Simulation summary

According to r²SCAN+rVV10, Cs2AgPuCl6 (#225) has a net magnetic moment μ of 0.50 μ_B/atom.
At the DFT-r2SCAN level, In2WO3 (#14) shows a net magnetic moment μ of 0.00 μ_B/atom.
According to DFT-r2SCAN, HfZrMnCo (#216) has a net magnetic moment μ of 0.00 μ_B/atom.
At the r²SCAN+rVV10 level, BaTeF6 (#148) shows a net magnetic moment μ of 0.00 μ_B/atom.
According to DFT-r2SCAN, Mn3CoP4 (#6) has a net magnetic moment μ of 0.00 μ_B/atom.
At the r²SCAN+U level, Zn2Mn3O8 (#212) shows a net magnetic moment μ of 0.69 μ_B/atom.
According to SCAN+rVV10, Mg3MnO4 (#47) (biaxially strained by +1.6% in the (010) plane) has a net magnetic moment μ of 0.00 μ_B/atom.
At the r²SCAN+U level, MnGe(BO3)2 (R-3) shows a net magnetic moment μ of 0.00 μ_B/atom.
According to DFT-r2SCAN, Sc3FeSe6 (#148) has a net magnetic moment μ of 0.50 μ_B/atom.
At the DFT-PBEsol level, Co5PdNi2 (#160) (under 15 GPa pressure) shows a net magnetic moment μ of 1.20 μ_B/atom.
At the DFT-PBEsol level, NiZn (#221) (lattice fixed to that of NiNb) shows a net magnetic moment μ of 0.00 μ_B/atom.
According to r²SCAN+U+rVV10, BaAgMnCl6 (P-31c) has a net magnetic moment μ of 0.44 μ_B/atom.
According to DFT-r2SCAN, Ta6W5Ru (#71) has a net magnetic moment μ of 0.00 μ_B/atom.
According to DFT-r2SCAN, Ta3WC3 (#160) has a net magnetic moment μ of 0.00 μ_B/atom.
At the DFT-HSE06 level, MgNiSn2O6 (#146) (magnetic moments reversed on every other (10-10) plane) shows a net magnetic moment μ of 0.00 μ_B/atom.
At the DFT-r2SCAN level, VFePdNi (#10) (remark: doubtful) shows a net magnetic moment μ of 0.58 μ_B/atom.
According to DFT-PBEsol, AlNiO3 (#161) has a net magnetic moment μ of 0.20 μ_B/atom.
At the r²SCAN+D4 level, I-Cu2WS4 (I-42m) shows a net magnetic moment μ of 0.00 μ_B/atom.
At the r²SCAN+U level, CoFe3In3O10 (#160) shows a net magnetic moment μ of 0.00 μ_B/atom.
According to DFT-r2SCAN, Ni2RhCu5 (#55) has a net magnetic moment μ of 0.00 μ_B/atom.
At the DFT-r2SCAN level, Sc3Mg5 (#65) shows a net magnetic moment μ of 0.02 μ_B/atom.
At the r²SCAN+rVV10 level, NaLiNbCl6 (#163) shows a net magnetic moment μ of 0.11 μ_B/atom.
At the DFT-r2SCAN level, Fr2CsScF6 (#225) shows a net magnetic moment μ of 0.00 μ_B/atom.
At the DFT-r2SCAN level, FeNi5P (#123) shows a net magnetic moment μ of 0.00 μ_B/atom.